[r2SCAN] CaRbF₃ [Pm3̄m]: formation enthalpy = -3.72 eV/atom
[r2SCAN, for the best-conducting or the mean polarisation] Ti2Rh [I4/mmm]: energy of the lowest-lying plasmon mode for the most conducting or the mean polarization = 10.08 eV